DFT results

r2SCAN, harmonic predicts that Ag3LiO2 (space group Ibam, no. 72) (element: Ag) has an edge wavenumber ratio ν_high/ν_low for the first gap in the r2SCAN lattice vibration spectrum (1 in the absence of a gap) of 1.28, a zero-point energy E_ZP from r2SCAN phonons of 44.8 meV atom⁻¹, a vibrational entropy S_vib at 298 K (r2SCAN) of 183.0 J/(mol K), a mean vibration frequency of silver atoms with the r²SCAN meta-GGA of 110 1/cm, a ⟨F⟩_Ag (r²SCAN) of 127 N/m and an RMS displacement of Ag along one axis at 0 K (r2SCAN) of 0.0445 angstrom.
r2SCAN, harmonic gives InCu3O6 (space group R-3, no. 148) an edge wavenumber ratio ν_high/ν_low for the first gap in the r2SCAN lattice vibration spectrum (1 in the absence of a gap) of 1.29, a zero-point energy E_ZP from r2SCAN phonons of 66.2 meV atom⁻¹ and a vibrational entropy S_vib at 298 K (r2SCAN) of 200 J/(mol K).
r2SCAN, harmonic gives Hf2Te (space group C2/m, no. 12) an edge wavenumber ratio ν_high/ν_low for the first gap in the r2SCAN lattice vibration spectrum (1 in the absence of a gap) of 1, a zero-point energy E_ZP from r2SCAN phonons of 21.7 meV atom⁻¹ and a vibrational entropy S_vib at 298 K (r2SCAN) of 123.6 J/(mol K).
r2SCAN, harmonic predicts that Ta2Zr (space group I4/mmm, no. 139) has an edge wavenumber ratio ν_high/ν_low for the first gap in the r2SCAN lattice vibration spectrum (1 in the absence of a gap) of 1, a zero-point energy E_ZP from r2SCAN phonons of 21.4 meV atom⁻¹ and a vibrational entropy S_vib at 298 K (r2SCAN) of 123.3 J/(mol K).
r2SCAN+rVV10, harmonic predicts that Bi6TeO12 (space group R-3, no. 148) has an edge wavenumber ratio ν_high/ν_low for the first gap in the r2SCAN lattice vibration spectrum (1 in the absence of a gap) of 1.04, a zero-point energy E_ZP from r2SCAN phonons of 51.5 meV atom⁻¹ and a vibrational entropy S_vib at 298 K (r2SCAN) of 505 J/(mol K).
r2SCAN, harmonic gives Cd3Au2K (space group P6/mmm, no. 191) an edge wavenumber ratio ν_high/ν_low for the first gap in the r2SCAN lattice vibration spectrum (1 in the absence of a gap) of 1, a zero-point energy E_ZP from r2SCAN phonons of 16.0 meV atom⁻¹ and a vibrational entropy S_vib at 298 K (r2SCAN) of 303.6 J/(mol K).
r2SCAN, harmonic predicts that Ga3Ru2Mn (space group P-3m1, no. 164) has an edge wavenumber ratio ν_high/ν_low for the first gap in the r2SCAN lattice vibration spectrum (1 in the absence of a gap) of 1, a zero-point energy E_ZP from r2SCAN phonons of 32.0 meV atom⁻¹ and a vibrational entropy S_vib at 298 K (r2SCAN) of 192.0 J/(mol K).
r2SCAN+rVV10, harmonic gives Co2AgSe4 (space group C2/m, no. 12) an edge wavenumber ratio ν_high/ν_low for the first gap in the r2SCAN lattice vibration spectrum (1 in the absence of a gap) of 1.09, a zero-point energy E_ZP from r2SCAN phonons of 33.3 meV atom⁻¹ and a vibrational entropy S_vib at 298 K (r2SCAN) of 228.9 J/(mol K).